Simulation summary

Q: What does r2SCAN+U give for Y2MgVO6 [C2/m]?
A: The elastic constant (C46) is -5.3 GPa.

Q: What does r²SCAN give for NiRhSe6 [P-1]?
A: The gap slope with pressure is -111 meV/GPa, the calculated gap slope with log volume is 2.53 eV, the log moment slope with log volume is 0.91 and the hydrostatic bulk modulus is 22.7 GPa.

Task: estimate the r²SCAN result for Mg2Pt2Ge [C2/c].
Answer: electrons per atom (filled shells, Pt 5d) 9.2, band centre from the Fermi level (filled shells, Pt 5d) -3.88 eV, electrons per atom (filled shells, Ge 4s) 1.6, band centre from the Fermi level (filled shells, Ge 4s) -9.17 eV, electrons per atom (filled shells, Ge 4p) 3.3 and band centre from the Fermi level (filled shells, Ge 4p) -4.13 eV

Q: What does PET-MAD-S 1.6 (machine-learned potential) give for CaLaIr [P3m1] (using the SrLaIr cell parameters)?
A: The lowest optical phonon at the zone centre (negative if imaginary) is 82.88 cm⁻¹.